Computed values

r²SCAN+rVV10 run on K2Pa2Se5 (space group Cmce) finished: occupation n_3p per K atom = 6.0, barycentre of the filled part of the K 3p band referenced to the valence band edge Ev = -14.82 eV, occupation n_6d per Pa atom = 2.5, occupation n_5f per Pa atom = 1.8, barycentre of the filled part of the Pa 5f band referenced to the valence band edge Ev = -1.61 eV, occupation n_4p per Se atom = 4.5
r2SCAN meta-GGA run on ZrTiSn (space group I4/mmm) finished: occupation n_4d per Zr atom = 3.1, mean energy of the filled zirconium 4d states measured from the Fermi level = -1.57 eV, occupation n_3d per Ti atom = 2.9, mean energy of the filled titanium 3d states measured from the Fermi level = -1.36 eV, occupation n_5s per Sn atom = 1.3, mean energy of the filled tin 5s states measured from the Fermi level = -7.97 eV
r2SCAN meta-GGA run on Sr2Mg3Al (space group R-3m, #166) finished: occupation n_3p per Al atom = 3.4, mean energy of the filled aluminum 3p states measured from the Fermi level = -1.67 eV
r2SCAN meta-GGA run on ScMnPt2 (space group I4/mmm, #139) finished: occupation n_3d per Sc atom = 1.9, mean energy of the filled scandium 3d states measured from the Fermi level = -3.20 eV, occupation n_3d per Mn atom = 5.4, mean energy of the filled manganese 3d states measured from the Fermi level = -3.50 eV, occupation n_5d per Pt atom = 9.0, mean energy of the filled platinum 5d states measured from the Fermi level = -3.88 eV
r2SCAN meta-GGA run on samarium(III) selenite (Sm2(SeO3)3) (space group P-1, #2) finished: occupation n_5d per Sm atom = 1.1, barycentre of the filled part of the Sm 5d band referenced to the valence band edge Ev = -3.28 eV, occupation n_4p per Se atom = 2.1, barycentre of the filled part of the Se 4p band referenced to the valence band edge Ev = -4.73 eV, occupation n_2p per O atom = 4.9, barycentre of the filled part of the O 2p band referenced to the valence band edge Ev = -2.50 eV
r2SCAN meta-GGA run on La3Au8Sn3 (space group Immm) finished: occupation n_5s per Sn atom = 1.5, mean energy of the filled tin 5s states measured from the Fermi level = -7.31 eV, occupation n_5p per Sn atom = 2.8, mean energy of the filled tin 5p states measured from the Fermi level = -3.34 eV
r²SCAN+rVV10 run on C15H14ClN3O5 (space group P-1, #2) finished: occupation n_2p per C atom = 2.7, barycentre of the filled part of the C 2p band referenced to the valence band edge Ev = -5.05 eV, occupation n_1s per H atom = 0.6, barycentre of the filled part of the H 1s band referenced to the valence band edge Ev = -6.02 eV, occupation n_2p per O atom = 4.5, barycentre of the filled part of the O 2p band referenced to the valence band edge Ev = -3.93 eV
r²SCAN+rVV10 run on LiTlPb2Cl6 (space group R3) finished: occupation n_6s per Tl atom = 2.0, barycentre of the filled part of the Tl 6s band referenced to the valence band edge Ev = -3.16 eV, occupation n_6p per Tl atom = 0.7, occupation n_6s per Pb atom = 2.0, barycentre of the filled part of the Pb 6s band referenced to the valence band edge Ev = -6.18 eV, occupation n_6p per Pb atom = 1.2
r2SCAN meta-GGA run on Ca2YAu3 (space group Cmmm, #65) finished: occupation n_4d per Y atom = 2.3, mean energy of the filled yttrium 4d states measured from the Fermi level = -2.51 eV, occupation n_5d per Au atom = 9.7, mean energy of the filled gold 5d states measured from the Fermi level = -4.81 eV
r2SCAN meta-GGA run on Ru2Sn13 (space group P-1, #2) finished: occupation n_4d per Ru atom = 7.6, mean energy of the filled ruthenium 4d states measured from the Fermi level = -2.44 eV, occupation n_5s per Sn atom = 1.5, mean energy of the filled tin 5s states measured from the Fermi level = -7.10 eV, occupation n_5p per Sn atom = 2.4, mean energy of the filled tin 5p states measured from the Fermi level = -3.44 eV
r2SCAN meta-GGA run on Ag8CuF6 (space group P-1, #2) finished: occupation n_4d per Ag atom = 9.9, mean energy of the filled silver 4d states measured from the Fermi level = -3.69 eV, occupation n_3d per Cu atom = 9.2, mean energy of the filled copper 3d states measured from the Fermi level = -2.98 eV, occupation n_2p per F atom = 5.7, mean energy of the filled fluorine 2p states measured from the Fermi level = -5.30 eV
r2SCAN meta-GGA run on ZrWGe (space group Pnma, #62) finished: occupation n_4p per Ge atom = 3.0, mean energy of the filled germanium 4p states measured from the Fermi level = -3.91 eV
r2SCAN meta-GGA run on Sc8Ni3 (space group C2/m) finished: occupation n_3d per Sc atom = 1.9, mean energy of the filled scandium 3d states measured from the Fermi level = -1.35 eV, occupation n_3d per Ni atom = 8.8, mean energy of the filled nickel 3d states measured from the Fermi level = -2.15 eV
r²SCAN+rVV10 run on C13H17BrO3 (space group P21, #4) finished: occupation n_4p per Br atom = 5.0, barycentre of the filled part of the Br 4p band referenced to the valence band edge Ev = -2.67 eV
r2SCAN meta-GGA run on CaPtZn (space group Cmcm) finished: occupation n_5d per Pt atom = 9.5, mean energy of the filled platinum 5d states measured from the Fermi level = -3.14 eV, occupation n_3d per Zn atom = 10, mean energy of the filled zinc 3d states measured from the Fermi level = -7.40 eV
r2SCAN meta-GGA run on In6TeO12 (space group R-3) finished: occupation n_5p per Te atom = 1.3, barycentre of the filled part of the Te 5p band referenced to the valence band edge Ev = -5.05 eV, occupation n_2p per O atom = 4.9, barycentre of the filled part of the O 2p band referenced to the valence band edge Ev = -1.97 eV
r2SCAN meta-GGA run on Mg9Ni4In11 (space group Cmmm, #65) finished: occupation n_3d per Ni atom = 9.0, mean energy of the filled nickel 3d states measured from the Fermi level = -1.89 eV, occupation n_5s per In atom = 1.4, mean energy of the filled indium 5s states measured from the Fermi level = -5.86 eV, occupation n_5p per In atom = 2.7, mean energy of the filled indium 5p states measured from the Fermi level = -3.36 eV
r²SCAN+rVV10 run on AgAuSe (space group P21) finished: occupation n_4d per Ag atom = 9.8, mean energy of the filled silver 4d states measured from the Fermi level = -4.15 eV, occupation n_5d per Au atom = 9.6, mean energy of the filled gold 5d states measured from the Fermi level = -3.97 eV, occupation n_4p per Se atom = 4.6, mean energy of the filled selenium 4p states measured from the Fermi level = -3.45 eV
r2SCAN meta-GGA run on La3MnN5 (space group I4/mcm) finished: occupation n_5d per La atom = 1.4, mean energy of the filled lanthanum 5d states measured from the Fermi level = -3.10 eV, occupation n_4f per La atom = 0.2, mean energy of the filled lanthanum 4f states measured from the Fermi level = -2.03 eV, occupation n_3d per Mn atom = 5.0, mean energy of the filled manganese 3d states measured from the Fermi level = -4.64 eV
r²SCAN+rVV10 run on SnAs4Te7 (space group P-3m1, #164) finished: occupation n_4p per As atom = 3.0, barycentre of the filled part of the As 4p band referenced to the valence band edge Ev = -4.30 eV, occupation n_5s per Te atom = 1.9, barycentre of the filled part of the Te 5s band referenced to the valence band edge Ev = -11.36 eV, occupation n_5p per Te atom = 4.1, barycentre of the filled part of the Te 5p band referenced to the valence band edge Ev = -2.97 eV
r²SCAN+U run on Sr2Y4Cu2Fe2O13 (space group C2/c, #15) finished: occupation n_4d per Y atom = 1.2, barycentre of the filled part of the Y 4d band referenced to the valence band edge Ev = -3.08 eV, occupation n_3d per Cu atom = 9.2, barycentre of the filled part of the Cu 3d band referenced to the valence band edge Ev = -3.53 eV, occupation n_3d per Fe atom = 5.7, barycentre of the filled part of the Fe 3d band referenced to the valence band edge Ev = -5.45 eV
r²SCAN+rVV10 run on H3PO4 (space group P21/c) finished: occupation n_1s per H atom = 0.4, barycentre of the filled part of the H 1s band referenced to the valence band edge Ev = -7.22 eV, occupation n_3p per P atom = 1.1, barycentre of the filled part of the P 3p band referenced to the valence band edge Ev = -5.27 eV, occupation n_2p per O atom = 5.0, barycentre of the filled part of the O 2p band referenced to the valence band edge Ev = -2.86 eV
r²SCAN+U run on Cr2UTcO8 (space group Cmmm, #65) finished: occupation n_3d per Cr atom = 4.0, barycentre of the filled part of the Cr 3d band referenced to the valence band edge Ev = -3.56 eV, occupation n_6d per U atom = 1.6, barycentre of the filled part of the U 6d band referenced to the valence band edge Ev = -5.90 eV, occupation n_5f per U atom = 2.4, barycentre of the filled part of the U 5f band referenced to the valence band edge Ev = -3.77 eV
r2SCAN meta-GGA run on ZrMo (space group Imma, #74) finished: occupation n_4d per Zr atom = 3.0, mean energy of the filled zirconium 4d states measured from the Fermi level = -1.76 eV, occupation n_4d per Mo atom = 5.3, mean energy of the filled molybdenum 4d states measured from the Fermi level = -1.88 eV